| formula | symmetry | functional | total magnetic moment [μB/formula unit] |
|---|---|---|---|
| Cs4SnGe6Si2 | Cm | r2SCANh | 0.00 |